ordered Ga₀.₅Al₀.₅P₀.₅Sb₀.₅ (P-4m2, no. 115) / WC / harmonic average of the effective mass of holes over crystal directions 0.151 mₑ
Mn₅ZnGa₄ (P4/mmm, no. 123) / r²SCAN (remark: the magnetic order is undecided) / magnetization M 0.34 μB per atom
CaAl₄ (I4/mmm, no. 139), (100) face, 4.3 Å film / r²SCAN / mean nearest-neighbour distance 2.780 Å / film thickness t from the outermost nuclear positions 2.509 Å / shortest interatomic distance d_min 2.640 Å
TaNiRhPd (Pmmm) / r²SCAN / absolute value of the nuclear quadrupole coupling constant of palladium 103 MHz / highest ν_NQR(Pd) 27.4 MHz
Ca3(AsO4)2 (R-3m) / r²SCAN / bulk modulus divided by modulus of rigidity 5.41 / compressional wave velocity 5.74 km s⁻¹ / shear wave velocity 2.21 km s⁻¹ / average acoustic velocity 2.51 km s⁻¹ / θ_D 321 K / minimum lattice thermal conductivity 1.0 W/(m·K)
HgTeCl (P-1, no. 2), two-dimensional crystal, 4 layers / r2SCAN+D3(BJ)+SOC / surface electron affinity (EA) 4.47 eV
2H delafossite copper indium oxide, magnesium atom occupying a copper lattice site / HSE06 / donor level (1+/0) above E_v 1.58 eV / donor level (1+/0) below E_c 0.10 eV
Zr₅MoCu₂ (I4/mmm, no. 139) / EAM (force field) (remark: doubtful: it relaxed to a cell whose proportions differ from the given one's by over 8%) / V/N 18.5 Å³/atom
TiTaCr₂C₄ (R-3m, no. 166) / PET-OMat-S (machine-learned potential) / G_VRH 144.5 GPa / Hill-averaged Young's modulus 362.0 GPa / C11 428.0 GPa / C12 147.2 GPa / C13 158.8 GPa / C33 408.3 GPa
Sr₃(BO₃)P (P6₃/mmc, no. 194), (11-24) face, top layer O, then Sr / r²SCAN / O surface-atom displacement along the outward normal, referenced to the slab center 0.12 Å
Bi3InSe6 (P21/m) / r2SCAN+rVV10 / E_above_hull 17 meV per atom / cohesive energy (E_coh) 3.13 eV atom⁻¹ / density ρ 7.10 g/cc / energy of formation including the spin-orbit interaction -0.406 eV atom⁻¹
LuB₂C₂ (P4/mbm, no. 127), (100) face, top layer Lu, then B / r²SCAN / work function φ 3.11 eV
Gd₂Au (Pnma, no. 62) / r²SCAN / bulk modulus B 61 GPa
Bi₂W₂O₉ (Pbcn, no. 60), (010) face, top layer 2 O, then 4 O, from the bulk band edges / r²SCAN / surface electron affinity (EA) 4.70 eV
W3MoSe8 (P-6m2), (0001) surface, ending in Se over W, Se, Se, W, Se, Se and W, from the bulk band edges / r2SCAN+rVV10 / surface electron affinity (EA) 4.01 eV
Y₆Zn₅Ga (Cmmm, no. 65) / r²SCAN / intraband plasma frequency 3.34 eV / square root of the mean-square Fermi velocity 3.33 ×10⁵ m/s / figure of merit ρ_0λ 16.6 ×10⁻¹⁶ Ω m² / smallest principal plasma frequency 3.21 eV / maximum plasma frequency 3.49 eV / product of resistivity and electron mean free path along the most favourable axis 15.3 ×10⁻¹⁶ Ω m²
orthorhombic SrCuO₂ / SCAN+rVV10 / DOS within ~0.4 eV of E_F 0.175 states/eV per atom
c-Zr3N4 (I-43d) / HSE06 with spin–orbit coupling / intrinsic Seebeck coefficient at 900 K -288 μV K⁻¹
Li₃MnPtO₆ (C2, no. 5) / r²SCAN / largest spin magnetic moment in an atom-centered sphere 2.45 μ_B
NbVAu (P-1, no. 2) / r²SCAN / 24 component of the elastic stiffness tensor in Voigt notation 7.3 GPa / 25 component of the elastic stiffness tensor in Voigt notation -3.6 GPa / 26 component of the elastic stiffness tensor in Voigt notation -6.5 GPa / 34 component of the elastic stiffness tensor in Voigt notation 0.0 GPa / 35 component of the elastic stiffness tensor in Voigt notation 0.8 GPa / 36 component of the elastic stiffness tensor in Voigt notation 7.8 GPa
tantalum arsenide (I4₁md, no. 109) / r²SCAN / Ta 5d PDOS per atom integrated over occupied states 4.2 / barycentre of the filled part of the Ta 5d band referenced to the Fermi energy -3.04 eV / As 4s PDOS per atom integrated over occupied states 1.5 / barycentre of the filled part of the As 4s band referenced to the Fermi energy -12.26 eV / As 4p PDOS per atom integrated over occupied states 3.6 / barycentre of the filled part of the As 4p band referenced to the Fermi energy -4.39 eV
InRhF6 (R-3) / r²SCAN / Fröhlich α (electrons) 4.04 / electron polaron binding energy 220 meV / electron polaron effective mass 6.2 mₑ / Fröhlich α (holes) 7.45 / average ħω_LO 51 meV
CaC₂As₂ (P-1, no. 2) / r²SCAN / density ρ 3.74 g/cc / energy relative to competing phases 72 meV per atom / cohesive energy (E_coh) 5.07 eV atom⁻¹ / density of states at the Fermi level 0.13 per eV per atom
PON (Cc) / r²SCAN / P–N nearest-neighbor distance 1.55 Å / P–O nearest-neighbor distance 1.59 Å
ZnAu₂F₈ (P2₁/c, no. 14) / r²SCAN / density ρ 6.58 g/cc / energy relative to competing phases -37 meV per atom / cohesive energy (E_coh) 2.98 eV atom⁻¹
tetragonal SrHBr(001)/cubic BaSnO₃(100) junction / r2SCAN+rVV10 with HSE06 band edges / VBO (SrHBr − BaSnO₃) -1.01 eV / CBO (SrHBr − BaSnO₃) 1.18 eV
C6H7K2NO9S (P-1) / r2SCAN+rVV10 / 44 component of the elastic stiffness tensor in Voigt notation 17.1 GPa / 55 component of the elastic stiffness tensor in Voigt notation 2.2 GPa / 66 component of the elastic stiffness tensor in Voigt notation 5.8 GPa / 14 component of the elastic stiffness tensor in Voigt notation -3.2 GPa / 15 component of the elastic stiffness tensor in Voigt notation 0.4 GPa / 16 component of the elastic stiffness tensor in Voigt notation 1.5 GPa
tetragonal Ba₂ZrO₄(001) grown on cubic InAs(110), coincidence cell 3 / r2SCAN+rVV10 / work of interfacial separation 0.459 J/m^2 / shortest interatomic distance across the interface 2.09 Å / interface dipole -1.58 eV
GaAl₂As₃ (Cc, no. 9) / r2SCAN with spin–orbit coupling / n_i(900 K) 2.4e+15 per cm³
Ba2LaAg5S6 (C2/m), (10-1) surface, ending in Ag over AgS / r²SCAN / Ag surface-atom displacement along the outward normal, referenced to the slab center -0.31 Å
SrNi₂Cu₃ (P6/mmm, no. 191) / r²SCAN / modulus of rigidity 47.8 GPa / Young's modulus (Y) 125 GPa / Poisson ratio 0.31 / density ρ 7.38 g/cc / B 107 GPa / universal anisotropy 0.35
KScO₂ (P6₃/mmc, no. 194) / r2SCAN+D3(BJ)-ATM / lowest optical-branch frequency at the BZ center (negative for an imaginary mode) 78.68 cm^-1 / average ε_∞ 3.618 / zero-frequency electronic refractive index (directional average) 1.902 / birefringence (n_e − n_o) -0.162